First-principles data

Nb3Br8 [R-3m] | B3LYP (remark: it relaxed far from the starting structure) | volume of the conventional unit cell (hexagonal axes, Z = 6): 2913 Å³ | volume per atom: 44.13 Å³
C2TaTi [P4/mmm] | PET-OMAD-S (machine-learned potential) | volume of the conventional unit cell (4 atoms): 41.75 Å³
beta-Ti | MS2 | volume of the conventional unit cell: 33.96 Å³ | number of atoms in the cell: 2 | volume per atom: 16.98 Å³
cubic Laves phase PrPt2 | HSEsol | volume of the conventional unit cell: 457.2 Å³ | number of formula units Z: 8
GaNi2Ru [Fm-3m] | PET-OMat-S (machine-learned potential) | volume of the conventional unit cell: 199.5 Å³ | number of atoms in the cell: 16 | volume per atom: 12.47 Å³
CaO2Tl2 [P-3m1] | r2SCAN+rVV10 | volume of the conventional unit cell: 94.30 Å³ | number of formula units Z: 1
WMo2 [C2/m] | PBEsol | volume of the conventional unit cell (Z = 4): 185.4 Å³
GeSSe3 [P1] | r2SCAN+rVV10 | volume of the conventional unit cell: 815.4 Å³ | number of formula units Z: 6
AuInSn [P42/mmc] | HISS | volume of the conventional unit cell: 144.7 Å³ | number of formula units Z: 2 | volume per atom: 24.11 Å³
C6H14As4O4Te2 [P-1] | r2SCAN+D3(BJ) | volume of the conventional unit cell (Z = 1): 443.8 Å³
LiSbO2 [C2/c] | MACE-MPA-0 (machine-learned potential) | volume of the conventional unit cell (Z = 4): 260.7 Å³
Ag2Li2S4Ti [C222] | PET-MAD-S 1.6 (machine-learned potential) | volume of the conventional unit cell (Z = 2): 441.3 Å³ | volume per atom: 24.52 Å³
InO4V [Cmmm] | PBE | volume of the conventional unit cell: 139.9 Å³ | number of atoms in the cell: 12
Al3BC [P63cm] | r2SCAN | volume of the conventional unit cell: 361.5 Å³ | number of atoms in the cell: 30 | volume per atom: 12.05 Å³
NTl2Zr2 [P-3m1] | r2SCAN+rVV10 | volume of the conventional unit cell (5 atoms): 95.25 Å³
BaLiP7 [P213] | r2SCANh | volume of the conventional unit cell (Z = 4): 950.4 Å³
Al2As5BGa2 [R3m] | r2SCAN+rVV10 | volume of the conventional unit cell (hexagonal axes): 626.2 Å³ | number of formula units Z: 3 | volume per atom: 20.87 Å³
Pb4Se5Zn [R-3m] | r2SCAN | volume of the conventional unit cell (hexagonal axes): 813.9 Å³ | number of atoms in the cell: 30 | volume per atom: 27.13 Å³
RbGa3S5 [I212121] | r2SCAN | volume of the conventional unit cell: 846.4 Å³ | number of formula units Z: 4
Fe5Si4V [P4/mmm] | r2SCAN | volume of the conventional unit cell: 104.7 Å³ | number of formula units Z: 1
Zr2WSe7 [P21/m] | r2SCAN+rVV10 | volume of the conventional unit cell (20 atoms): 479.4 Å³ | volume per atom: 23.97 Å³
CCa2Fe2Sn2 [C2/m] | PET-OMat-S (machine-learned potential) | volume of the conventional unit cell: 278.1 Å³ | number of atoms in the cell: 14 | volume per atom: 19.86 Å³
Al3SbAs2 [Imm2] | PET-OMat-S (machine-learned potential) | volume of the conventional unit cell: 307.3 Å³ | number of formula units Z: 2
BiCa3P [C2/m] | r2SCAN+rVV10 | volume of the conventional unit cell (Z = 4): 574.0 Å³
AlAsGa2Sb2 [P3m1] | HSE06 | volume of the conventional unit cell: 162.5 Å³ | number of formula units Z: 1 | volume per atom: 27.09 Å³
AuInNi2 [P4/mmm] | HSE12s | volume of the conventional unit cell (Z = 1): 57.20 Å³ | volume per atom: 14.30 Å³
Cu2K2S4Th [C2/m] | HSE06 | volume of the conventional unit cell: 422.0 Å³ | number of atoms in the cell: 18 | volume per atom: 23.44 Å³
CaCo2O4 [Fd-3m] | PBEsol+U | volume of the conventional unit cell: 595.4 Å³ | number of atoms in the cell: 56
Ga2MgZr [P4/mmm] | LAK | volume of the conventional unit cell (Z = 1): 73.79 Å³
MnPt5 [P2/m] | PBEsol | volume of the conventional unit cell: 88.28 Å³ | number of atoms in the cell: 6 | volume per atom: 14.71 Å³
Hf5S3Zr [R3] | PBEsol | volume of the conventional unit cell (hexagonal axes, 27 atoms): 511.1 Å³
CS2Sc4 [Cmmm] | PBEsol | volume of the conventional unit cell (14 atoms): 250.2 Å³ | volume per atom: 17.87 Å³